Simulation summary

r2SCAN+rVV10 gives the Ba-Mg-Zn compound BaMgZn (P4/nmm) a unit cell volume (6 atoms) of 184.8 Å³. r2SCAN+D4 gives Ga₆N₄PAs (P3m1) a unit cell volume of 170.2 Å³, a number of atoms in the cell of 12 and a volume per atom of 14.18 Å³. PET-OMat-S+D3(BJ) (machine-learned potential) gives the lanthanum tin iodide La₂SnI₂ (R3̄m) a unit cell volume (hexagonal axes, 15 atoms) of 582.1 Å³ and a volume per atom of 38.80 Å³. DFT (r2SCAN) predicts that MgSc2S4 (Imma) has a unit cell volume (28 atoms) of 566.4 Å³. SevenNet-0 (machine-learned potential) predicts that rutile NbO₂ has a unit cell volume (Z = 2) of 73.32 Å³. DFT (PBEsol) gives Rb2H2Te (C2/c) a unit cell volume (Z = 4) of 596.1 Å³. DFT (PBE) gives the tantalum niobium nitride Ta₂NbN₃ (P6̄m2) a unit cell volume of 65.65 Å³ and a number of atoms in the cell of 6. DFT (PBEsol) gives sphalerite ZnSe a unit cell volume (Z = 4) of 179.2 Å³ and a volume per atom of 22.40 Å³. DFT (r2SCAN) gives the Sc-Pt-Ga compound Sc₄PtGa₃ (Amm2) a unit cell volume of 309.4 Å³ and a number of atoms in the cell of 16. hybrid DFT (HSE06) gives the mercury titanium oxide Hg₂TiO₄ (P4₃22) a unit cell volume (28 atoms) of 381.9 Å³ and a volume per atom of 13.64 Å³. DFT (PBEsol) gives the zinc manganese oxide Zn₃MnO₄ (Pm3̄m) a unit cell volume of 79.92 Å³, a number of formula units Z of 1 and a volume per atom of 9.990 Å³. DFT (r2SCAN) gives the mercury palladium platinum oxide HgPd₂PtO₆ (Cmmm) a unit cell volume (Z = 2) of 235.2 Å³. PBE+D3(BJ) gives PbSi3C4 (Pmm2) a unit cell volume (8 atoms) of 96.62 Å³ and a volume per atom of 12.08 Å³. DFT (r2SCAN) gives the Nb-Ni-Ga compound Nb₆NiGa (Pm3̄) a unit cell volume (8 atoms) of 133.6 Å³. r2SCAN+rVV10 gives Ta₂ZrSe₄Te₂ (P3m1) a unit cell volume of 224.1 Å³ and a number of formula units Z of 1. SevenNet-l3i5 (machine-learned potential) predicts that A15 GaMo₃ (Pm3̄n) has a unit cell volume of 123.3 Å³, a number of atoms in the cell of 8 and a volume per atom of 15.41 Å³. DFT (r2SCAN) predicts that TiGe2 (P6222) has a unit cell volume (Z = 3) of 142.1 Å³. DFT (r2SCAN) predicts that the lanthanum cobalt boride La₂CoB₁₀ (Pbam) has a unit cell volume of 270.4 Å³ and a number of atoms in the cell of 26. r2SCAN+rVV10 gives the Ba-Mn-Cu compound Ba₂MnCu₂ (P3m1) a unit cell volume of 151.9 Å³, a number of formula units Z of 1 and a volume per atom of 30.39 Å³. DFT (PBE) gives wurtzite MgTe a unit cell volume (Z = 2) of 137.8 Å³ and a volume per atom of 34.46 Å³. DFT (r2SCAN) predicts that Mg₃Cd₃S₂Te₄ (Pm) has a unit cell volume (Z = 1) of 368.5 Å³ and a volume per atom of 30.71 Å³. DFT (PBEsol) predicts that ordered ScAs₀.₅Sb₀.₅ (Imma) has a unit cell volume (32 atoms) of 709.2 Å³. HSE06+D3(BJ) gives C₃H₆N₂S (P2₁/c) a unit cell volume (96 atoms) of 898.7 Å³ and a volume per atom of 9.362 Å³. DFT (PBEsol) predicts that MnO₂H (Cm) has a unit cell volume of 143.7 Å³ and a number of formula units Z of 4.